Pb₂GeSn [Pmm2, no. 25]; r²SCAN; conventional cell volume 282.1 Å³; number of atoms in the cell 8; volume per atom 35.26 Å³